First-principles data

| compound | space group | functional | remark | result |
|---|---|---|---|---|
| NiCu₂Sn₄ | R3̄m | r2SCAN+rVV10 | - | conventional cell volume (hexagonal axes) 402.2 Å³; number of atoms in the cell 21 |
| La2Mg16Al | R3m | r2SCAN meta-GGA | - | volume of the unit cell (hexagonal axes, 57 atoms) 1384 Å³ |
| Ba₅Bi₄ | Cmce | DFT (PBEsol) | - | cell volume (Z = 4) 1501 Å³ |
| PtAl | P6̄m2 | DFT (PBE) | - | unit cell volume 30.57 Å³; number of atoms in the cell 2 |
| TaW₂ | P3̄m1 | PET-MAD-S 1.6 (machine-learned potential) | - | unit-cell volume 49.63 Å³; number of atoms in the cell 3 |
| brannerite-type manganese metavanadate | C2/m | DFT (PBEsol) | - | unit cell volume (Z = 2) 194.5 Å³ |
| ZrTa₂MoSiGe | C2 | PET-OMAD-S (machine-learned potential) | - | unit cell volume 197.5 Å³; number of formula units Z 2; volume per atom 16.46 Å³ |
| PtGe (platinum monogermanide) | P6₃/mmc | DFT (PBE) | - | conventional cell volume 70.57 Å³; number of atoms in the cell 4 |
| Pb₂RuTiO₆ | I4/m | DFT (PBEsol) | - | unit cell volume (Z = 2) 241.4 Å³ |
| C₇H₉Br₄NTi | Aea2 | r2SCAN+rVV10 | - | volume of the conventional unit cell (88 atoms) 1243 Å³ |
| EuLi₄P₃ | P4/mmm | HSE06 hybrid DFT | - | volume of the conventional unit cell 138.1 Å³; number of atoms in the cell 8 |
| Ti₂Fe₂Ir₂SnAl | P4̄m2 | HISS | doubtful: the cells may be in different spin or electronic states, so their differences needn't come from the stated change | conventional cell volume (8 atoms) 111.6 Å³; volume per atom 13.95 Å³ |
| ZrPtSi2 | Pmn21 | DFT (PBEsol) | - | cell volume (Z = 2) 123.8 Å³ |
| YScN₂ | I4₁/amd | r2SCAN meta-GGA | - | unit cell volume (16 atoms) 209.1 Å³ |
| NdIr₂Cd | Pmma | MACE-MPA-0 (machine-learned potential) | - | volume of the conventional unit cell 172.6 Å³; number of atoms in the cell 8 |
| ThSiTe | I4/mmm | r2SCAN meta-GGA | - | unit cell volume (12 atoms) 323.1 Å³; volume per atom 26.92 Å³ |
| SrCu₃Ga₂ | Cmcm | r2SCAN meta-GGA | - | unit cell volume (24 atoms) 421.2 Å³ |
| Sr₂VP₂O₉ | Cc | PBE+U | - | unit cell volume (Z = 4) 700.0 Å³; volume per atom 12.50 Å³ |
| InAl₂P₂As | I4̄m2 | GFN1-xTB (tight binding) | - | unit cell volume 274.4 Å³; number of atoms in the cell 12 |
| Rb₂NaBiCl₆ | R3̄ | r2SCAN+rVV10 | - | unit cell volume (hexagonal axes) 896.1 Å³; number of formula units Z 3 |
| CuMg3O4 | I4/mcm | r2SCAN meta-GGA | - | unit cell volume 296.6 Å³; number of formula units Z 4 |
| LiMgCo₃Sn₃ | C2/m | r2SCAN meta-GGA | - | unit cell volume 549.8 Å³; number of atoms in the cell 32 |
| Pb₂ZrSnS₆ | Cm | r2SCAN meta-GGA | - | volume of the unit cell 555.6 Å³; number of formula units Z 2 |
| InGeSe | R3̄m | HSE06+D3 | - | volume of the conventional unit cell (hexagonal axes) 468.7 Å³; number of atoms in the cell 18; volume per atom 26.04 Å³ |